* YOCl (R-3m), orbitals: Cl O Y: r2SCAN+D4 Y d character at the valence band maximum of the free-standing monolayer 2 %, relative Cl-s weight at the conduction band edge of the isolated layer 0.0 %, Cl p-projected share of the lowest unoccupied states of the isolated monolayer 4 %, relative O-s weight at the conduction band edge of the isolated layer 0.0 %, O p-projected share of the lowest unoccupied states of the isolated monolayer 10 %, relative Y-s weight at the conduction band edge of the isolated layer 0.0 %